Simulation summary

r²SCAN predicts that Pt2Pd2Sr2P3 in I-4m2 has a net magnetic moment per formula unit of 0.00 μB. LDA+U gives ZrFeBiSrO6 in R3 (remark: not the ground state) a magnetic moment of 5.0 μB/formula unit. r²SCAN predicts that Fe4Ti2GeSi in P4/mmm has a total spin moment of 0.00 μB per formula unit. r²SCAN gives Cu3FeC6N6 in P-31m (remark: another spin order may be lower) a magnetic moment per formula unit of 1.00 μB. r²SCAN+rVV10 gives BiBa3N in P6_3/mmc a net moment of 0.00 μB per formula unit. optB86b-vdW gives Fe3Ni4Si in I4/mmm (remark: another spin order may be lower) a net magnetic moment of 8.80 μB per formula unit. GGA-PBEsol gives B2 HfCo in Pm-3m (remark: doubtful) a net magnetic moment of 0.73 μB/formula unit. r²SCAN gives Ta3N2 in R-3c a magnetic moment of 0.00 μB per formula unit. r²SCAN gives AgSiF6 in P2_1 a net moment of 0.00 μB per formula unit. PBE+U gives MnSe2O5 in C2/c a magnetic moment of 0.00 μB/formula unit. r²SCAN+rVV10 gives In3Pd2Na in P6/mmm a total magnetic moment per formula unit of 0.00 μB. r²SCANh gives rhombohedral BiAlO3 in R3c a total spin moment per formula unit of 0.00 μB. HSE gives Co3Fe2Ge in C2/m (remark: another spin order may be lower) a magnetic moment per formula unit of 11.68 μB. r²SCAN gives Ga8Si in Cmce a net moment of 0.00 μB per formula unit. r²SCAN+rVV10 gives Ta3GaCd2Tl2O14 in C2/m a total magnetic moment of 0.00 μB/formula unit. HSE gives CrNi2O5 in I4_1/amd a net moment of 0.00 μB/formula unit.